DFT results

Be2Ge2As3P (No. 5), point defect Al_Ge / HSE06 / (0/−) level relative to the valence band maximum: 0.04 eV / (0/−) level's depth below the conduction band minimum: 1.29 eV